{"compound": "BaSn2O3", "space_group": "C2/c", "method": "HSE06 with spin–orbit coupling", "intrinsic conductivity normalised by the scattering time τ along the axis of highest σ at 900 K [×10¹⁸ per Ω m s]": 0.00036, "σ/τ (no doping, second principal direction, T = 900 K) [×10¹⁸ per Ω m s]": 0.00032, "undoped σ/τ along the least conducting axis at 900 K [×10¹⁸ per Ω m s]": 0.00025}
{"compound": "UCa2Tl3Te6", "space_group": "C2/m, no. 12", "method": "r2SCAN+rVV10", "rigidity modulus [GPa]": 17.5, "Young's modulus (Y) [GPa]": 44.3, "Poisson coefficient": 0.27, "density ρ [g/cm^3]": 6.79, "bulk modulus [GPa]": 31.6, "universal anisotropy": 1.6}
{"compound": "EuCu2Sn2", "space_group": "C2/m", "method": "r2SCAN", "enthalpy of formation [eV atom⁻¹]": -0.40}
{"compound": "Hf3Se4", "space_group": "C2/m", "method": "r2SCAN", "elastic modulus c46 [GPa]": 1.0}
{"compound": "NbTiZrN3", "space_group": "P312, no. 149", "method": "mBEEF", "computed band gap E_g [eV]": 0.00}
{"compound": "MnCd2Ag8CaGe4Te8Se8", "space_group": "C2, no. 5", "method": "r2SCAN+rVV10", "remark": "the magnetic order is undecided", "highest magnetic moment on any atom [μ_B]": 4.35, "μ_0M [T]": 0.06, "E(lowest non-FM order) − E(FM) [meV per magnetic atom]": -7}
{"compound": "Pd7Se4(001)", "space_group": "P21212, no. 18", "method": "r2SCAN", "work function φ [eV]": 5.10}
{"compound": "AgIrSr2C", "space_group": "P4/mmm, no. 123", "method": "r2SCAN", "σ_abs/V for a small spherical nanoparticle in water at λ = 400–700 nm [μm²/μm³]": 26, "σ_abs/V for a small spherical nanoparticle in water at λ = 700–1350 nm [μm²/μm³]": 6.6}
{"compound": "ordered Sc0.25Ga0.75N", "space_group": "Cm, no. 8", "system": "zirconium at the scandium position", "method": "r2SCAN with HSE06 band edges", "remark": "further charges may be stable", "(+1/0) donor level above the valence band [eV]": 3.36, "(+1/0) donor level below the conduction band [eV]": 0.02}
{"compound": "indium(III) phosphide", "system": "vacancy–sulfur defect pair (V_In–S_P)", "method": "HSE06", "remark": "S_P–v_In can rearrange into a lower defect; another spin is within 0.1 eV", "net spin moment at charge 0 [μ_B]": 2}
{"compound": "C26H32N6NiO8", "space_group": "P-1", "method": "r2SCAN+rVV10", "convex hull distance ΔE_hull [meV/atom]": 246, "cohesive energy [eV atom⁻¹]": 4.76, "density ρ [g/cm^3]": 1.64}
{"compound": "C19Cr2Fe3O19Sb2", "space_group": "P-1, no. 2", "system": "uniaxial strain ∥ [010]: -2%", "method": "r2SCAN+rVV10", "computed direct band gap [eV]": 1.877}